Calculated properties

formula & symmetry & theory & result \\
\hline
CoAu$_{2}$Sn$_{6}$ & #14 & DFT (r2SCAN) & shortest Co–Sn distance 2.58 angstrom; shortest Au–Sn distance 2.76 angstrom \\
RbTl$_{2}$ScBr$_{6}$ & #148 & r2SCAN+rVV10 & shortest Sc–Br distance 2.65 angstrom; shortest Rb–Br distance 3.31 angstrom; shortest Tl–Br distance 3.33 angstrom \\
Ti3Ir4In & P4/mmm & DFT (r2SCAN) & shortest Ti–Ir distance 2.69 angstrom; shortest Ir–In distance 2.78 angstrom \\
La$_{2}$NiPt$_{4}$Si$_{3}$ & #115 & DFT (r2SCAN) & shortest Pt–Si distance 2.40 angstrom; shortest Ni–Pt distance 2.49 angstrom; shortest La–Ni distance 3.19 angstrom \\
YMgZn$_{11}$ & #12 & DFT (r2SCAN) & shortest Zn–Zn distance 2.54 angstrom; shortest Mg–Zn distance 2.63 angstrom; shortest Y–Zn distance 3.13 angstrom \\
NaBiTe$_{2}$ & #166 & r2SCAN+rVV10 & shortest Bi–Te distance 3.14 angstrom; shortest Na–Te distance 3.23 angstrom \\
PbYb$_{2}$Se$_{4}$ & #62 & r2SCAN+rVV10 & shortest Yb–Se distance 2.79 angstrom; shortest Pb–Se distance 3.02 angstrom \\
SrHo$_{2}$CuO$_{5}$ & #62 & r2SCAN+U & shortest Cu–O distance 1.95 angstrom; shortest Ho–O distance 2.25 angstrom; shortest Sr–O distance 2.46 angstrom \\
LaMgSn2 & P4/mmm & DFT (r2SCAN) & shortest La–Sn distance 3.33 angstrom; shortest Mg–Sn distance 3.33 angstrom \\
Au$_{8}$Ge$_{3}$Bi$_{3}$ & #12 & DFT (r2SCAN) & shortest Au–Ge distance 2.54 angstrom; shortest Au–Bi distance 2.87 angstrom \\
Ca$_{2}$Ag$_{3}$ZnAl$_{4}$ & #115 & DFT (r2SCAN) & shortest Ag–Al distance 2.56 angstrom; shortest Zn–Al distance 2.59 angstrom; shortest Ca–Ag distance 3.29 angstrom \\
La$_{2}$MgCoBi & #123 & r2SCAN+rVV10 & shortest Mg–Co distance 2.50 angstrom; shortest La–Co distance 2.58 angstrom; shortest La–Bi distance 3.59 angstrom \\
SrPt$_{5}$Sb$_{2}$ & #71 & DFT (r2SCAN) & shortest Pt–Sb distance 2.57 angstrom; shortest Sr–Pt distance 3.36 angstrom \\
Na$_{3}$Tb$_{2}$BiS$_{6}$ & #12 & DFT (r2SCAN) & shortest Tb–S distance 2.76 angstrom; shortest Bi–S distance 2.82 angstrom; shortest Na–S distance 2.89 angstrom \\
Ba3Pt2O9 & R-3c & DFT (r2SCAN) & shortest Pt–O distance 1.90 angstrom; shortest Ba–O distance 2.85 angstrom \\
La6SeCl8 & R-3 & r2SCAN+rVV10 & shortest La–Cl distance 2.87 angstrom; shortest La–Se distance 2.95 angstrom \\
Sr2CaPd3As4 & P-4m2 & DFT (r2SCAN) & shortest Pd–As distance 2.53 angstrom; shortest Ca–As distance 2.83 angstrom; shortest Sr–As distance 3.36 angstrom \\
TiNb2Ge & Cmcm & DFT (r2SCAN) & shortest Ti–Ge distance 2.61 angstrom; shortest Nb–Nb distance 2.70 angstrom \\
YbPS$_{4}$ & #142 & DFT (r2SCAN) & shortest P–S distance 2.03 angstrom; shortest Yb–S distance 2.80 angstrom \\
Sr$_{6}$P$_{2}$NBr$_{3}$ & #12 & r2SCAN+rVV10 & shortest Sr–N distance 2.68 angstrom; shortest Sr–P distance 2.96 angstrom; shortest Sr–Br distance 3.23 angstrom \\
Cd(NH3)2I2 & C2/m & r2SCAN+rVV10 & shortest N–H distance 1.02 angstrom; shortest Cd–N distance 2.27 angstrom; shortest H–I distance 2.89 angstrom \\
GeHTe & #2 & r2SCAN+rVV10 & shortest H–H distance 0.75 angstrom; shortest Ge–Te distance 2.71 angstrom \\
Ba$_{4}$AuSn & #15 & DFT (r2SCAN) & shortest Ba–Au distance 3.28 angstrom; shortest Ba–Sn distance 3.59 angstrom \\
GaCrMoO6 & P42nm & r2SCAN+U & shortest Mo–O distance 1.90 angstrom; shortest Ga–O distance 1.95 angstrom; shortest Cr–O distance 1.96 angstrom \\
Mn$_{2}$NiPt$_{8}$ & #12 & DFT (r2SCAN) & shortest Mn–Pt distance 2.69 angstrom; shortest Pt–Pt distance 2.70 angstrom; shortest Ni–Pt distance 2.71 angstrom \\
Ba$_{2}$Pt$_{4}$Sn$_{3}$Ge & #115 & DFT (r2SCAN) & shortest Pt–Ge distance 2.66 angstrom; shortest Pt–Sn distance 2.66 angstrom; shortest Ba–Sn distance 3.52 angstrom \\
Gd2TiO5 & Pnma & DFT (r2SCAN) & shortest Ti–O distance 1.77 angstrom; shortest Gd–O distance 2.31 angstrom \\
Ca$_{5}$Mg$_{2}$Ga & #55 & DFT (r2SCAN) & shortest Ca–Ga distance 3.08 angstrom; shortest Ca–Mg distance 3.39 angstrom \\
La$_{3}$TiO$_{6}$ & #36 & r2SCAN+U & shortest Ti–O distance 1.92 angstrom; shortest La–O distance 2.36 angstrom \\
CrFeCo2 & Imm2 & DFT (r2SCAN) & shortest Fe–Co distance 2.42 angstrom; shortest Co–Co distance 2.47 angstrom; shortest Cr–Co distance 2.47 angstrom \\
Y$_{2}$ZnTe & #166 & r2SCAN+rVV10 & shortest Y–Zn distance 2.95 angstrom; shortest Y–Te distance 3.07 angstrom \\
BaSrCuO$_{3}$ & #12 & r2SCAN+U & shortest Cu–O distance 1.95 angstrom; shortest Sr–O distance 2.53 angstrom; shortest Ba–O distance 2.63 angstrom \\